{"formula": "mercury(II) tetrathiocyanatocobaltate(II)", "sg": "I-4, #82", "xc": "r²SCAN", "electric field gradient V_zz at N [×10²¹ V/m²]": -2.95, "η of the EFG at N": 0.64, "unsigned quadrupole coupling constant (QCC) of N [MHz]": 1.46, "highest nuclear quadrupole resonance frequency of nitrogen [MHz]": 1.33, "electric field gradient V_zz at S [×10²¹ V/m²]": 19.4, "η of the EFG at S": 0.74}
{"formula": "Y4GeTe3", "sg": "I4/mmm, #139", "xc": "r²SCAN+rVV10", "electric field gradient V_zz at Ge [×10²¹ V/m²]": -5.55, "η of the EFG at Ge": 0.00, "unsigned quadrupole coupling constant (QCC) of Ge [MHz]": 26.3, "highest nuclear quadrupole resonance frequency of germanium [MHz]": 4.39}
{"formula": "KSnSe3", "sg": "P-1", "xc": "r²SCAN+rVV10", "electric field gradient V_zz at K [×10²¹ V/m²]": 0.66, "η of the EFG at K": 0.42, "unsigned quadrupole coupling constant (QCC) of K [MHz]": 0.966, "highest nuclear quadrupole resonance frequency of potassium [MHz]": 0.497, "electric field gradient V_zz at Sn [×10²¹ V/m²]": 5.73, "η of the EFG at Sn": 0.66}
{"formula": "Sr2Pd3Cu", "sg": "P63/mmc, #194", "xc": "r²SCAN", "electric field gradient V_zz at Sr [×10²¹ V/m²]": -0.59, "η of the EFG at Sr": 0.00, "unsigned quadrupole coupling constant (QCC) of Sr [MHz]": 4.34, "highest nuclear quadrupole resonance frequency of strontium [MHz]": 0.724, "electric field gradient V_zz at Pd [×10²¹ V/m²]": -11.7, "η of the EFG at Pd": 0.09}
{"formula": "Mg14AlSn", "sg": "Amm2", "xc": "r²SCAN", "electric field gradient V_zz at Al [×10²¹ V/m²]": 1.43, "η of the EFG at Al": 0.10, "unsigned quadrupole coupling constant (QCC) of Al [MHz]": 5.07, "highest nuclear quadrupole resonance frequency of aluminum [MHz]": 1.52, "electric field gradient V_zz at Sn [×10²¹ V/m²]": 2.66, "η of the EFG at Sn": 0.93}
{"formula": "ZrFeBC", "sg": "P4/nmm, #129", "xc": "r²SCAN", "electric field gradient V_zz at Zr [×10²¹ V/m²]": -1.46, "η of the EFG at Zr": 0.00, "unsigned quadrupole coupling constant (QCC) of Zr [MHz]": 6.20, "highest nuclear quadrupole resonance frequency of zirconium [MHz]": 1.86, "electric field gradient V_zz at Fe [×10²¹ V/m²]": 1.66, "η of the EFG at Fe": 0.00}
{"formula": "Ag4Ga5Al", "sg": "P2/m", "xc": "r²SCAN", "electric field gradient V_zz at Al [×10²¹ V/m²]": -0.54, "η of the EFG at Al": 0.09, "unsigned quadrupole coupling constant (QCC) of Al [MHz]": 1.90, "highest nuclear quadrupole resonance frequency of aluminum [MHz]": 0.569}
{"formula": "K2CaCuBr5", "sg": "Cmc21, #36", "xc": "r²SCAN+rVV10", "electric field gradient V_zz at Ca [×10²¹ V/m²]": -1.09, "η of the EFG at Ca": 0.65, "unsigned quadrupole coupling constant (QCC) of Ca [MHz]": 1.08, "highest nuclear quadrupole resonance frequency of calcium [MHz]": 0.220, "electric field gradient V_zz at Cu [×10²¹ V/m²]": 3.67, "η of the EFG at Cu": 0.44}